Calculated properties

## orthorhombic B$_3$Ca$_4$NaO$_9$ (#40)
r²SCAN results
modulus of rigidity (G): 43.4 GPa
modulus of elasticity in tension: 113 GPa
Poisson's ratio: 0.31
density ρ: 3.09 g/cm^3
bulk modulus of elasticity: 96.1 GPa
universal elastic anisotropy (A$_U$): 0.36
lab value: density = 3.056 g/cm³ (polycrystal, X-ray density, powder X-ray diffraction)

## Hf5ZnSb3 (P63/mcm)
r²SCAN results
maximum phonon frequency: 219 cm⁻¹
arithmetic mean of the phonon frequencies: 132 cm⁻¹
Debye temperature Θ$_D$ based on the mean phonon frequency ⟨ω⟩: 254 K
maximum phonon gap: 0 cm⁻¹
zero-point energy (ZPE): 24.6 meV/atom
specific heat at constant volume at 298 K: 0.163 J g⁻¹ K⁻¹

## rhombohedral Ga$_2$Pd$_3$S$_2$ (#166)
r²SCAN results
unscreened intraband plasma energy: 3.17 eV
lowest plasmon energy: 17.27 eV
Q$_{LSP}$ (−ε′/ε″) at 633 nm: 0.06
total solar absorptance of an opaque surface: 46 %
visible light transmittance of a 10 nm film: 41 %
width of the hyperbolic frequency range: 0.00 eV

## Ti3CrCo4Si4 (Pmc21)
PBEsol+DMFT at 600 K with a fixed double counting results
smaller of the magnetic-ion shares of the valence and conduction band edge states in DMFT, taken as 0 when no gap exists or a wide band sets it: 0.00 %

## cubic CaCdNaSb (#216), keeping the NaCaCdBi lattice
HSE06 results
computed VBM–CBM gap: 0.25 eV

## sillenite bismuth silicon oxide, vacant Bi site, at the allowed chemical potentials that minimize its formation energy
r²SCAN with HSE06 band edges results
defect formation energy E^f for a mid-gap Fermi level: 1.87 eV

## CsGe2Cl5 (I4/mcm)
r²SCAN+rVV10 results
electric field gradient (EFG) V$_{zz}$ at cesium nuclei: -1.43 ×10²¹ V/m²
Cs quadrupolar asymmetry parameter η$_Q$: 0.00
absolute value of the nuclear quadrupole coupling constant of cesium: 0.118 MHz
highest-frequency Cs NQR line: 0.025 MHz
electric field gradient (EFG) V$_{zz}$ at germanium nuclei: 15.1 ×10²¹ V/m²
Ge quadrupolar asymmetry parameter η$_Q$: 0.55

## monoclinic CCsN$_5$ (#14)
r²SCAN results
elastic constant C$_{44}$: 6.2 GPa
elastic constant C$_{55}$: 7.2 GPa
elastic constant C$_{66}$: 13.7 GPa
elastic constant C$_{15}$: 3.1 GPa
elastic constant C$_{25}$: 2.4 GPa
elastic constant C$_{35}$: 3.5 GPa

## L12 NbRh$_3$, (111) biaxial strain, ε = -3%
HISS results
remark: without LO-TO splitting
highest optical phonon frequency at Γ: 300 cm⁻¹

## cubic AgBr$_6$Cs$_2$La (#225)
r²SCAN+rVV10 results
E$_{hull}$: 31 meV/atom
E$_{coh}$ per atom: 3.62 eV/atom
density ρ: 4.44 g/cm^3

## orthorhombic Li$_3$Mg$_2$Ni$_2$O$_8$Ru (#35)
r²SCAN+U results
modulus of rigidity (G): 92 GPa
modulus of elasticity in tension: 227 GPa

## rhombohedral Al$_5$Cu$_2$ (#166), (0001) biaxial strain, ε = +1.6%
PBEsol results
mean density of states in a window of roughly ±0.2 eV centred on E$_F$: 0.358 states/eV per atom
strain energy: 3.815 meV/atom
average in-plane stress (σ$_{xx}$ + σ$_{yy}$)/2 (tensile > 0): 2.557 GPa

## cubic CoMnSiTi (#216)
r²SCAN results
formation enthalpy: -0.54 eV/atom

## trigonal O$_6$PtSrW (#149)
HSE06+BSE results
E$_{opt}$ (first bright exciton): 2.621 eV

## monoclinic Ag$_2$Al$_3$Cu$_3$Ni$_2$ (#8), 6 GPa
r²SCAN results
a-axis length: 12.34 Å
unit-cell parameter b: 3.849 Å
unit cell dimension c: 5.970 Å
density ρ: 7.578 g/cm^3
mean nearest-neighbour (NN) spacing: 2.400 Å
shortest Cu–neighbor distance in the first coordination shell: 2.308 Å

## trigonal FO$_2$Pa (#156)
r²SCAN results
closest Pa–O contact distance: 2.07 Å
closest Pa–F contact distance: 2.38 Å